According to DFT-r2SCAN, EuLi2GeS4(100) (No. 121) (terminated by 2 S, with Li2EuGe beneath) has a surface energy of 0.50 J m-2.
According to DFT-r2SCAN, Pd4Sr2As3(116) (No. 119) has a surface energy of 0.90 J m-2.
At the DFT-r2SCAN level, the (211) surface of RhPb2 (I4/mcm) shows a surface energy of 0.59 J m-2.
At the DFT-r2SCAN level, Fe4TaHf(100) (No. 216) (terminated by a half-occupied layer of Hf, with 2 Fe beneath) shows a surface energy of 2.89 J m-2.
According to DFT-r2SCAN, the (12-32) surface of Cu6WO6F6 (R-3) has a surface energy of 0.36 J m-2.
At the DFT-r2SCAN level, the (112) surface of Os2Ge3 (P-4c2) shows a surface energy of 1.91 J m-2.
At the r²SCAN+rVV10 level, SnSrTe2(0001) (No. 166) shows a surface energy of 0.39 J m-2.
According to DFT-r2SCAN, SrBa3Sb2O9(012) (No. 2) has a surface energy of 1.03 J m-2.